DFT results

compound; space group; functional; remark; Pugh's ductility index (B/G); compressional wave velocity [km s⁻¹]; transverse speed of sound [km s⁻¹]; average speed of sound [km s⁻¹]; θ_D [K]; κ_L,min [W/m·K]
tetragonal SnPd2Tb2; P4/mbm, #127; r2SCAN; metallic, and in good metals electrons carry most of the heat; 2.90; 3.79; 1.84; 2.07; 220; 0.53
orthorhombic NiZrSi; Pnma, #62; r2SCAN; metallic, and in good metals electrons carry most of the heat; 1.61; 6.90; 4.03; 4.47; 541; 1.4